According to r2SCAN with HSE06 band edges, TiSi on AlGaN₂(000-1) (remark: this method failed its lab check) has a barrier height ΦBn of 1.40 eV and a barrier height ΦBp of 2.79 eV.